First-principles data

HfRu4Sn3 (I4/mmm) by DFT (r2SCAN) -> plasma energy 2.47 eV, rms band velocity at the Fermi level 4.16 ×10⁵ m/s, product of electrical resistivity ρ and carrier mean free path λ 43.6 ×10⁻¹⁶ Ω m², lowest plasma frequency ωp 2.08 eV, maximum plasma frequency 2.65 eV, ρ0λ along the best axis 40.3 ×10⁻¹⁶ Ω m²
AgMo6Se6 (C2/m) by r²SCAN+rVV10 -> plasma energy 1.47 eV, rms band velocity at the Fermi level 2.22 ×10⁵ m/s, product of electrical resistivity ρ and carrier mean free path λ 62.0 ×10⁻¹⁶ Ω m², lowest plasma frequency ωp 0.46 eV, maximum plasma frequency 2.41 eV, ρ0λ along the best axis 25.4 ×10⁻¹⁶ Ω m²
BaIn2Sn3 (C2/m) by DFT (r2SCAN) -> plasma energy 3.88 eV, rms band velocity at the Fermi level 6.42 ×10⁵ m/s, product of electrical resistivity ρ and carrier mean free path λ 22.3 ×10⁻¹⁶ Ω m², lowest plasma frequency ωp 3.34 eV, maximum plasma frequency 4.19 eV, ρ0λ along the best axis 20.2 ×10⁻¹⁶ Ω m²
HfIrIn (P-62m) by DFT (r2SCAN) -> plasma energy 1.64 eV, rms band velocity at the Fermi level 2.47 ×10⁵ m/s, product of electrical resistivity ρ and carrier mean free path λ 48.8 ×10⁻¹⁶ Ω m², lowest plasma frequency ωp 1.48 eV, maximum plasma frequency 1.72 eV, ρ0λ along the best axis 48.5 ×10⁻¹⁶ Ω m²
Ba2SrPt4Sb3 (P-4m2) by r²SCAN+rVV10 -> plasma energy 3.26 eV, rms band velocity at the Fermi level 4.93 ×10⁵ m/s, product of electrical resistivity ρ and carrier mean free path λ 24.5 ×10⁻¹⁶ Ω m², lowest plasma frequency ωp 2.76 eV, maximum plasma frequency 3.48 eV, ρ0λ along the best axis 19.8 ×10⁻¹⁶ Ω m²
Y2Sc3Se6 (C2/m) by DFT (r2SCAN) -> plasma energy 3.85 eV, rms band velocity at the Fermi level 5.27 ×10⁵ m/s, product of electrical resistivity ρ and carrier mean free path λ 18.3 ×10⁻¹⁶ Ω m², lowest plasma frequency ωp 3.56 eV, maximum plasma frequency 4.11 eV, ρ0λ along the best axis 16.0 ×10⁻¹⁶ Ω m²
Pd2Pt3Ge2 (C2/m) by DFT (r2SCAN) -> plasma energy 4.93 eV, rms band velocity at the Fermi level 6.41 ×10⁵ m/s, product of electrical resistivity ρ and carrier mean free path λ 13.3 ×10⁻¹⁶ Ω m², lowest plasma frequency ωp 4.29 eV, maximum plasma frequency 5.58 eV, ρ0λ along the best axis 10.2 ×10⁻¹⁶ Ω m²
CaPd6Al12 (R-3m) by DFT (r2SCAN) -> plasma energy 2.16 eV, rms band velocity at the Fermi level 3.66 ×10⁵ m/s, product of electrical resistivity ρ and carrier mean free path λ 44.8 ×10⁻¹⁶ Ω m², lowest plasma frequency ωp 2.10 eV, maximum plasma frequency 2.27 eV, ρ0λ along the best axis 40.7 ×10⁻¹⁶ Ω m²
Pa2ZnSi3 (P-6m2) by DFT (r2SCAN) -> plasma energy 2.74 eV, rms band velocity at the Fermi level 2.38 ×10⁵ m/s, product of electrical resistivity ρ and carrier mean free path λ 17.0 ×10⁻¹⁶ Ω m², lowest plasma frequency ωp 2.20 eV, maximum plasma frequency 2.97 eV, ρ0λ along the best axis 14.8 ×10⁻¹⁶ Ω m²
Co2PtTe4 (Fd-3m) by DFT (r2SCAN) -> plasma energy 2.78 eV, rms band velocity at the Fermi level 4.57 ×10⁵ m/s, product of electrical resistivity ρ and carrier mean free path λ 32.8 ×10⁻¹⁶ Ω m²
TaNb12Au3 (Pmmm) by DFT (r2SCAN) -> plasma energy 2.35 eV, rms band velocity at the Fermi level 1.94 ×10⁵ m/s, product of electrical resistivity ρ and carrier mean free path λ 19.5 ×10⁻¹⁶ Ω m², lowest plasma frequency ωp 2.16 eV, maximum plasma frequency 2.63 eV, ρ0λ along the best axis 16.8 ×10⁻¹⁶ Ω m²
Er5Au2Sb (I4/mcm) by DFT (r2SCAN) -> plasma energy 2.25 eV, rms band velocity at the Fermi level 2.56 ×10⁵ m/s, product of electrical resistivity ρ and carrier mean free path λ 26.9 ×10⁻¹⁶ Ω m², lowest plasma frequency ωp 2.02 eV, maximum plasma frequency 2.65 eV, ρ0λ along the best axis 21.0 ×10⁻¹⁶ Ω m²
Mn5Si (C2/m) by DFT (r2SCAN) -> plasma energy 3.64 eV, rms band velocity at the Fermi level 3.50 ×10⁵ m/s, product of electrical resistivity ρ and carrier mean free path λ 14.1 ×10⁻¹⁶ Ω m², lowest plasma frequency ωp 2.84 eV, maximum plasma frequency 4.46 eV, ρ0λ along the best axis 10.6 ×10⁻¹⁶ Ω m²
La2Ni4AgGe3 (P-4m2) by DFT (r2SCAN) -> plasma energy 3.94 eV, rms band velocity at the Fermi level 3.85 ×10⁵ m/s, product of electrical resistivity ρ and carrier mean free path λ 13.2 ×10⁻¹⁶ Ω m², lowest plasma frequency ωp 2.97 eV, maximum plasma frequency 4.34 eV, ρ0λ along the best axis 11.0 ×10⁻¹⁶ Ω m²
ordered CaGa1.5Al0.5 (Fmmm) by DFT (r2SCAN) -> plasma energy 4.15 eV, rms band velocity at the Fermi level 5.75 ×10⁵ m/s, product of electrical resistivity ρ and carrier mean free path λ 17.5 ×10⁻¹⁶ Ω m², lowest plasma frequency ωp 3.72 eV, maximum plasma frequency 4.67 eV, ρ0λ along the best axis 13.3 ×10⁻¹⁶ Ω m²
HfCo12B6 (R-3m) by DFT (r2SCAN) -> plasma energy 2.78 eV, rms band velocity at the Fermi level 2.14 ×10⁵ m/s, product of electrical resistivity ρ and carrier mean free path λ 16.1 ×10⁻¹⁶ Ω m², lowest plasma frequency ωp 2.63 eV, maximum plasma frequency 2.86 eV, ρ0λ along the best axis 16.0 ×10⁻¹⁶ Ω m²